{"formula": "Sc2CBr2", "sg": "P-3m1, trigonal", "xc": "HSE06+D3", "net magnetization [μB/atom]": 0.0}